Ti2AlN [R3m], (10-11) surface, ending in Ti over N
functional: r2SCAN
workfunction: 3.47 eV

Na4SnO4 [P-1]
functional: r2SCAN
bulk modulus: 54 GPa

Ba2RuZnN [P4/mmm]
functional: r2SCAN+rVV10
Fermi-level density of states: 0.51 per eV per atom

HfZr2ZnO [Cmc21]
functional: HSE06
density of electronic states g(E) within roughly 0.4 eV on either side of the Fermi level: 0.442 states/eV per atom
enthalpy of mixing ΔH_mix from the Cmcm end members Zr3ZnO and Hf3ZnO: -2.502 meV/atom

rock-salt EuO
functional: AM05
calculated energy band gap: 0.00 eV
experiment: band gap 1.12 eV

TaMnFeGe [F-43m]
functional: r2SCAN
electron Fröhlich coupling constant: 0.221
electron polaron stabilization energy: 9.4 meV
polaron mass for electrons: 0.38 m₀
valence-band Fröhlich constant: 0.269
E_b (hole polaron): 11 meV
m_pol (holes): 0.64 m₀

Mn3PaO8 [C2/m]
functional: r2SCAN+U
total magnetic moment per atom: 0.83 μB per atom

Mg3Ni2Ag [P4/mmm]
functional: r2SCAN
Ni 3d PDOS at E_F (states/eV/Ni atom): 0.36
Ag 4d PDOS at E_F (states/eV/Ag atom): 0.029